First-principles data

pyrite-type RuS2 (Pa-3) by HSE06 with spin-orbit coupling where it matters, at 300 K => HSE06 hole DOS mass 9.21 mₑ
Pb2Dy2O7 (Fd-3m) by HSE06 with spin-orbit coupling where it matters, at 300 K (remark: without spin-orbit coupling) => HSE06 hole DOS mass 5.55 mₑ